Calculated properties

AgNOF4 [P2_1/m] by DFT (r2SCAN) → magnetic moment 0.00 μB per formula unit
Ni5Al4Sb2 [P-3m1] by DFT (r2SCAN) → total magnetic moment per formula unit 0.00 μB
Fe2CoNi [Pmmm] by DFT (PBE) → total spin moment 7.43 μB per formula unit
EuI2 (europium(II) iodide) [Pnma] by DFT (PBEsol) → net magnetic moment 7.00 μB/formula unit
ZrMnO4 [P21/c] by AK13 → net magnetic moment 0.00 μB/formula unit
LaCo3Ni2 [P6/mmm] by DFT (r2SCAN) → total magnetization 5.07 μB per formula unit
NpB12 (neptunium dodecaboride) [Fm-3m] by hybrid DFT (HSE06) → total spin moment per formula unit 3.15 μB
Hf6C5N [C2/m] by DFT (r2SCAN) → total magnetization 0.00 μB per formula unit